Computed values

LaScV₂O₈ [I4̄m2] | r2SCAN meta-GGA (remark: doubtful) | hole mass (harmonic mean over directions) 1.477 m_e
Cu₂ZnGeSe₂S₂ [Pmn2₁], substitutional Sb on the Ge site (Sb_Ge) | r2SCAN with HSE06 band edges | transition level above valence band (+1/0) 0.61 eV | transition level below conduction band (+1/0) 0.84 eV | transition level above valence band (0/-1) 1.08 eV | transition level below conduction band (0/-1) 0.37 eV
In₀.₉₃₇₅Ga₀.₀₆₂₅As/AlAs₀.₂₅Sb₀.₇₅ interface grown on AlAs₀.₂₅Sb₀.₇₅(001) | HSE06 + spin-orbit coupling | electron barrier from the first layer into the second 1.236 eV | hole barrier from the first layer into the second -0.083 eV | computed first layer's gap 0.321 eV | computed second layer's gap 1.473 eV
LaAgOSe [P4/nmm], +2% uniaxial strain along [001], other dimensions held | r2SCAN meta-GGA | static permittivity 24.0
Ag₂CuPdBr₆ [P1] | r2SCAN+rVV10 shifted to the HSE06 gap | computed onset above band gap 0.03 eV | onset of direct absorption at 10 per μm 1.52 eV | direct absorption at 589 nm 10 per μm | efficiency of an ideal solar cell 0.5 μm thick by direct absorption 31.8 %
Ga2Al2SbAs3 [P3m1] | r2SCAN meta-GGA | energy of formation -0.41 eV per atom
non-crystalline HfZrSiOx (Hf:Zr:Si = 60:28:12) | r2SCAN+rVV10 (remark: a learned potential made the glass) | density 7.63 g/cm³
Ga₂GeO₄ [Ama2], at 600 K | r2SCAN meta-GGA | lattice thermal conductivity 2.1 W/(m K) | isotopically pure lattice thermal conductivity 2.1 W/(m K) | lattice thermal conductivity in 100 nm grains 1.7 W/(m K) | lattice thermal diffusivity 0.80 mm²/s | isochoric heat capacity 2.60 MJ/(m³ K) | heat capacity weighted anharmonic linewidth percent of frequency 6.5